Compound, Space group, Theory, Result
WMoC, "I-4m2, no. 119", PET-MAD-S 1.6 (machine-learned potential), volume of the unit cell 149.1 Å³; number of formula units Z 4
CrCo2, "Cmcm, no. 63", MEAM (force field), unit cell volume (Z = 4) 133.9 Å³
bcc copper, -, optB88-vdW, cell volume V 24.52 Å³; number of atoms in the cell 2; volume per atom 12.26 Å³
TaVCrC, P-3m1, DFT (PBE), cell volume (8 atoms) 98.74 Å³; volume per atom 12.34 Å³
BaPdSb, "P-6m2, no. 187", r2SCAN+rVV10, unit cell volume 88.95 Å³; number of atoms in the cell 3; volume per atom 29.65 Å³
PtNiCuAl3, "Amm2, no. 38", DFT (PBEsol), unit cell volume 159.2 Å³; number of formula units Z 2
alpha-aluminium hydride, -, DFT (r2SCAN), "volume of the conventional unit cell (hexagonal axes, Z = 6) 200.2 Å³; volume per atom 8.340 Å³"
YScAl4, Pmma, DFT (r2SCAN), conventional cell volume (Z = 2) 229.1 Å³
ErP3O9, "Cc, no. 9", DFT (r2SCAN), unit-cell volume (Z = 4) 751.9 Å³; volume per atom 14.46 Å³
Sr3AuPO2, "P3, no. 143", DFT (r2SCAN), unit cell volume (42 atoms) 865.6 Å³
ordered Sr2InHg3Sn1.5Ge2.5, "Fmm2, no. 42", hybrid DFT (HSE06), conventional cell volume 2121 Å³; number of atoms in the cell 80
Y4Sb2S3, P-6m2, DFT (PBEsol), volume of the unit cell 238.6 Å³; number of atoms in the cell 9; volume per atom 26.51 Å³